Within HSE06 hybrid DFT, a random alloy of Sc2Te1.875S1.125 (space group Fddd) is found to have a gaps to the conduction edge at other points (zone-boundary point k = (0, 1, 0)) of 0.83 eV.
Within r2SCAN+rVV10, indium(I) selenide (space group P-3m1) is found to have a volume of 26.7 Å³/atom.
Si substituting for Ga in CuAu-ordered Ga2SbAs (space group P-4m2) was studied in HSE06 hybrid DFT, where its transition level above valence band (+1/0) equals 0.66 eV and its transition level below conduction band (+1/0) equals 0.00 eV.
Within r2SCAN+rVV10, non-crystalline Ge0.3333O0.6667 (remark: a learned potential made the glass; this method failed its lab check; its conductivities tend to be low) is found to have a Allen-Feldman thermal conductivity (100 K) of 0.360 W/(m K), a Allen-Feldman thermal conductivity (150 K) of 0.450 W/(m K), a Allen-Feldman thermal conductivity (200 K) of 0.504 W/(m K), a Allen-Feldman thermal conductivity (250 K) of 0.539 W/(m K), a Allen-Feldman thermal conductivity (400 K) of 0.600 W/(m K) and a Allen-Feldman thermal conductivity (500 K) of 0.621 W/(m K).
Within r2SCAN shifted to the HSE06 gap, PZT 25/75 (space group I4mm) is found to have an onset of direct absorption at 1 per μm of 4.04 eV, a calculated onset above band gap of 0.71 eV, an onset of direct absorption at 10 per μm of 4.58 eV, a direct absorption at 589 nm of 0.00 per μm and an efficiency of an ideal solar cell 0.5 μm thick by direct absorption of 0.3 %.
Within r2SCAN+D3(BJ)-ATM, magnesium orthosilicate (space group P-3m1) (+2% biaxial strain parallel to (0001)) is found to have a lowest optical phonon at the zone centre (negative if imaginary) of 160.2 cm⁻¹, a mean electronic relative permittivity of 2.699, a long-wavelength refractive index (mean over directions) of 1.643 and a birefringence (extraordinary less ordinary index) of 0.017. In the lab, unstrained Mg2SiO4 (forsterite, Pnma) shows a size of the birefringence of 0.035 (at 589 nm). In the lab, unstrained Mg2SiO4 (olivine) shows a refractive index of 1.651 (at 589 nm, mean index).
InSe(0001) (P-6m2) on a tetragonal BaTiO3(100) substrate, lattice match 2 was studied in r2SCAN+rVV10, where its work of separation equals 0.338 J/m², its shortest distance across equals 3.09 Å and its interface dipole equals -0.129 eV.
AlGaN2(0001) contacted by Zr5Si3 was studied in r2SCAN with HSE06 band edges (remark: this method failed its lab check), where its electron barrier equals 1.05 eV and its hole barrier equals 3.14 eV.
La6InGa5 (space group Immm) was studied in r2SCAN meta-GGA, where its interband ε2 (3 eV) equals 10 and its interband ε2 (5 eV) equals 6.9.
TiCuGe (space group Pnma) was studied in r2SCAN meta-GGA, where its resistivity rise at 300 K equals 0.37 % per K, its resistivity at 77 K equals 7.9 μΩ cm, its resistivity of 8nm wire along best of three axes at 300 K equals 53 μΩ cm, its current weighted mean free path at 300 K equals 3.7 nm, its Drude lifetime at 300 K equals 13 fs and its electronic thermal conductivity by Wiedemann Franz at 300 K equals 13 W/(m K).
Within r2SCAN meta-GGA, HfTaGa6 (space group P4/mmm) is found to have a formation energy of -0.32 eV/atom.
LaYNi4In2 (space group Pmm2) was studied in r2SCAN meta-GGA, where its field gradient Vzz (La) equals -3.82 ×10²¹ V/m², its field gradient's asymmetry (La) equals 0.02, its quadrupole coupling size (La) equals 19.0 MHz, its highest NQR line (La) equals 4.07 MHz, its field gradient Vzz (Y) equals 3.43 ×10²¹ V/m² and its field gradient's asymmetry (Y) equals 0.04.
Within r2SCAN + spin-orbit coupling, valence-band holes in Rb2LiPO4 (space group Cmc2_1) (remark: The holes are so heavy that they may hop rather than move in bands, which the calculation assumes) is found to have a Seebeck coefficient at 600 K (doping 1e+18 per cm³) of 811 μV/K, a Seebeck coefficient at 600 K (doping 1e+19 per cm³) of 613 μV/K, a Seebeck coefficient at 600 K (doping 1e+20 per cm³) of 414 μV/K and a Seebeck coefficient at 600 K (doping 1e+21 per cm³) of 216 μV/K.
Within r2SCAN+rVV10, C10H12N4OS (space group P-1) is found to have a shear modulus of 7.3 GPa, a Young's modulus of 18.8 GPa, a Poisson ratio of 0.29, a density of 1.52 g/cm³, a hydrostatic bulk modulus of 13.0 GPa and a universal anisotropy index of 5.5.
Within r2SCAN meta-GGA, YMg3Ag2 (space group P6/mmm) is found to have an electrons per atom (filled shells, Y 4d) of 2.3, a band centre from the Fermi level (filled shells, Y 4d) of -1.45 eV, an electrons per atom (filled shells, Ag 4d) of 9.8 and a band centre from the Fermi level (filled shells, Ag 4d) of -5.29 eV.
Dy on Cd's site in CdInPSe (space group R3m) was studied in HSE06 hybrid DFT (remark: 4f levels left out), where its transition level above valence band (+1/0) equals 1.35 eV and its transition level below conduction band (+1/0) equals 0.01 eV.